compound	space group	case	method	remark	result
monoclinic zirconia	No. 14	fluorine in an interstitial position complexed with a strontium-on-zirconium substitution	DFT-HSE06	Sr_Zr–F_i can rearrange into a lower defect; F_i can rearrange into a lower defect	complex binding energy (> 0 is attractive) for (Sr_Zr–F_i) (q = -3) formed from Sr_Zr (q = -2) + F_i (q = -1) 0.35 eV
monoclinic HfO2	P21/c	La on Hf's site next to interstitial H	DFT-HSE06	the host may rearrange around La_Hf–H_i(+2); the host may rearrange around La_Hf(+2)	complex binding energy (> 0 is attractive) for Fermi level at the host's own trapped hole's level 0.00 eV
wurtzite gallium nitride	-	silicon-on-gallium substitution complexed with a lithium-on-gallium substitution	DFT-HSE06	-	complex binding energy (> 0 is attractive) for (Li_Ga–Si_Ga) (q = +1) formed from Li_Ga (q = 0) + Si_Ga (q = +1) 0.35 eV; complex binding energy (> 0 is attractive) for (Li_Ga–Si_Ga) (q = 0) formed from Li_Ga (q = -1) + Si_Ga (q = +1) 0.73 eV; complex binding energy (> 0 is attractive) for (Li_Ga–Si_Ga) (q = -1) formed from Li_Ga (q = -2) + Si_Ga (q = +1) 1.10 eV
4H-silicon carbide	-	vanadium-on-silicon substitution complexed with a silicon-on-carbon antisite	DFT-HSE06	-	complex binding energy (> 0 is attractive) for (Si_C–V_Si) (q = +3) formed from Si_C (q = +1) + V_Si (q = +1) + h⁺ 1.67 eV; complex binding energy (> 0 is attractive) for (Si_C–V_Si) (q = +2) formed from Si_C (q = +1) + V_Si (q = +1) 1.50 eV; complex binding energy (> 0 is attractive) for (Si_C–V_Si) (q = +1) formed from Si_C (q = 0) + V_Si (q = +1) 1.07 eV; complex binding energy (> 0 is attractive) for (Si_C–V_Si) (q = 0) formed from Si_C (q = 0) + V_Si (q = 0) 0.79 eV; complex binding energy (> 0 is attractive) for (Si_C–V_Si) (q = -1) formed from Si_C (q = 0) + V_Si (q = -1) 0.55 eV
bixbyite In2O3	Ia-3	N on O's site next to Ti on In's site	PBE0	-	complex binding energy (> 0 is attractive) for (N_O–Ti_In) (q = +3) formed from N_O (q = +2) + Ti_In (q = +1) 0.28 eV; complex binding energy (> 0 is attractive) for (N_O–Ti_In) (q = +2) formed from N_O (q = +1) + Ti_In (q = +1) 0.72 eV; complex binding energy (> 0 is attractive) for (N_O–Ti_In) (q = 0) formed from N_O (q = -1) + Ti_In (q = +1) 0.53 eV
monoclinic gallium oxide	-	lithium in an interstitial position complexed with a lithium-on-gallium substitution	DFT-HSE06	-	complex binding energy (> 0 is attractive) for (Li_Ga–Li_i) (q = +1) formed from Li_Ga (q = 0) + Li_i (q = +1) 0.81 eV; complex binding energy (> 0 is attractive) for (Li_Ga–Li_i) (q = 0) formed from Li_Ga (q = -1) + Li_i (q = +1) 1.17 eV; complex binding energy (> 0 is attractive) for (Li_Ga–Li_i) (q = -1) formed from Li_Ga (q = -2) + Li_i (q = +1) 1.77 eV
cubic gallium arsenide	-	zinc-on-gallium substitution complexed with a nitrogen-on-arsenic substitution	DFT-r2SCAN	-	complex binding energy (> 0 is attractive) for (N_As–Zn_Ga) (q = -1) formed from N_As (q = 0) + Zn_Ga (q = -1) 0.23 eV